Computed values

| Formula | Symmetry | Method | Result |
|---|---|---|---|
| V-Ru-Ni-Sn compound V2RuNiSn2 | I-42d | DFT-r2SCAN | unit-cell volume (Z = 4) 414.7 Å³ |
| zirconium tantalum oxide (ZrTa3O6) | R-3 | MS1 | unit-cell volume (hexagonal axes, Z = 6) 843.4 Å³ |
| C15 ZrCo2 | Fd-3m | DFT-PBEsol | unit-cell volume (24 atoms) 314.2 Å³; volume per atom 13.09 Å³ |
| K2AgSbS4 | Fddd | revPBE | unit-cell volume (64 atoms) 2098 Å³ |
| SnSiGe2O8 | P-1 | DFT-r2SCAN | unit-cell volume 115.1 Å³; number of formula units Z 1 |
| Hf-Fe-Ir compound Hf5Fe4Ir | P4/mmm | DFT-r2SCAN | unit-cell volume (10 atoms) 158.9 Å³ |
| titanium iridium germanide (TiIrGe) | P-6m2 | PET-MAD-S 1.6 (machine-learned potential) | unit-cell volume 45.56 Å³; number of formula units Z 1 |
| InBPAs | Pmm2 | PET-OMAD-S (machine-learned potential) | unit-cell volume (8 atoms) 148.9 Å³ |
| magnesium aluminum titanium oxide (MgAl2TiO6) | Pna2_1 | DFT-r2SCAN | unit-cell volume 389.6 Å³; number of atoms in the cell 40 |
| KAuO2 (potassium aurate) | Cmcm | PET-OMat-S (machine-learned potential) | unit-cell volume 329.6 Å³; number of atoms in the cell 16; volume per atom 20.60 Å³ |
| wurtzite aluminum phosphide | - | GFN1-xTB (tight binding) | unit-cell volume 86.02 Å³; number of atoms in the cell 4; volume per atom 21.50 Å³ |
| terbium iridium selenide (TbIrSe3) | Pnma | r2SCAN+rVV10 | unit-cell volume (20 atoms) 416.2 Å³ |
| ThCr2Si2-type Co2PrSi2 | I4/mmm | PET-OMat-S (machine-learned potential) | unit-cell volume 157.0 Å³; number of formula units Z 2 |
| BaCaGa4O8 | Imm2 | DFT-r2SCAN | unit-cell volume 391.2 Å³; number of atoms in the cell 28; volume per atom 13.97 Å³ |
| Hf-Pt-Mn compound HfPtMn | I4mm | DFT-r2SCAN | unit-cell volume (Z = 2) 101.9 Å³ |
| zirconium aluminum arsenide (Zr6AlAs2) | P-62m | DFT-r2SCAN | unit-cell volume 183.4 Å³; number of atoms in the cell 9 |
| half-Heusler PtMgSb | - | DFT-PBE | unit-cell volume (Z = 4) 255.9 Å³; volume per atom 21.33 Å³ |
| rubidium silver calcium hydride (RbAgCaH4) | I4mm | DFT-r2SCAN | unit-cell volume (14 atoms) 263.3 Å³; volume per atom 18.81 Å³ |
| Pt5Zn2Sn | Pbam | DFT-r2SCAN | unit-cell volume (16 atoms) 246.9 Å³; volume per atom 15.43 Å³ |
| Cd5Se4Te | I-4m2 | Stillinger-Weber (force field) | unit-cell volume 577.3 Å³; number of formula units Z 2 |
| SrInP | P3m1 | PET-OMAD-S (machine-learned potential) | unit-cell volume 82.25 Å³; number of formula units Z 1 |
| vanadium ruthenium silicide (VRuSi) | F-43m | MACE-MPA-0 (machine-learned potential) | unit-cell volume 191.0 Å³; number of atoms in the cell 12; volume per atom 15.91 Å³ |
| MoTa2S5Se | Cm | r2SCAN+D3(BJ) | unit-cell volume (18 atoms) 346.2 Å³ |
| TiZrO2S2 | Cmmm | DFT-PBEsol | unit-cell volume 183.6 Å³; number of atoms in the cell 12 |
| cesium palladium nickel antimonide (Cs4PdNiSb4) | C2/m | DFT-PBEsol | unit-cell volume (Z = 2) 739.2 Å³; volume per atom 36.96 Å³ |
| Ti-Mo-Ru compound Ti2MoRu | P4/mmm | DFT-r2SCAN | unit-cell volume (4 atoms) 60.16 Å³; volume per atom 15.04 Å³ |
| potassium sodium aluminum hydride (KNa2AlH6) | R3 | DFT-PBEsol | unit-cell volume (hexagonal axes, Z = 3) 364.2 Å³; volume per atom 12.14 Å³ |
| Co-Cu compound CoCu2 | P2/m | PET-OMat-S (machine-learned potential) | unit-cell volume (6 atoms) 69.12 Å³ |
| Cu8Ru | I4/mmm | WC | unit-cell volume (18 atoms) 208.9 Å³; volume per atom 11.60 Å³ |
| InBr (indium(I) bromide) | Cmcm | SCAN | unit-cell volume 260.2 Å³; number of atoms in the cell 8 |
| alpha-RbN3 | I4/mcm | r2SCAN+D3(BJ)-ATM | unit-cell volume (Z = 4) 292.6 Å³ |
| BiZn2Ba2SbF2 | P4mm | DFT-HSE06 | unit-cell volume (Z = 1) 199.3 Å³ |